Calculations on CuInZrTe4 (space group Cmcm, No. 63) with r²SCAN+rVV10 yield a unit cell volume (Z = 4) of 849.2 Å³.
With PBEsol, we obtain for PbSn2SSe2 (space group P-3m1) a unit cell volume of 156.4 Å³, a number of formula units Z of 1 and a volume per atom of 26.06 Å³.
Calculations on ThCr2Si2-type ScCo2Si2 with PET-OMat-S (machine-learned potential) yield a unit cell volume of 136.6 Å³ and a number of atoms in the cell of 10.
Calculations on K2NaLuF6 (space group I4/m) with r²SCAN+SOC yield a unit cell volume of 318.0 Å³, a number of formula units Z of 2 and a volume per atom of 15.90 Å³.
With PET-MAD-S 1.6 (machine-learned potential), we obtain for Cu4BiAs3S4 (space group Pm, No. 6) a unit cell volume of 245.3 Å³ and a number of atoms in the cell of 12.
Calculations on MnCr2B4 (space group Immm, No. 71) with PBEsol yield a unit cell volume (Z = 2) of 108.8 Å³.
With r2SCAN, we obtain for V3Re2Ge (space group P63/mmc) a unit cell volume (Z = 2) of 162.1 Å³.
With PET-OMat-S+D3(BJ) (machine-learned potential), we obtain for AgCoCl3 (space group Cmc2_1, No. 36) a unit cell volume of 467.5 Å³, a number of atoms in the cell of 20 and a volume per atom of 23.38 Å³.
With PET-MAD-S 1.6 (machine-learned potential), we obtain for tetragonal strontium tungstate a unit cell volume (Z = 4) of 351.2 Å³.
With r²SCAN+U, we obtain for WMoF6 (space group R-3) a unit cell volume (hexagonal axes) of 341.3 Å³ and a number of formula units Z of 3.
With r²SCAN-L, we obtain for Hf2CoZnGe2 (space group P3m1, No. 156) a unit cell volume (6 atoms) of 96.17 Å³.
Calculations on Zr3Ti3Cr6Ge5Si (space group P-62m, No. 189) with r2SCAN yield a unit cell volume (Z = 1) of 284.0 Å³ and a volume per atom of 15.78 Å³.